| Crystal | Space group | Theory | Unit cell volume [Å³] | Number of formula units Z |
|---|---|---|---|---|
| orthorhombic BaAu2SiSe4 | I222, orthorhombic | DFT (PBEsol) | 421.4 | 2 |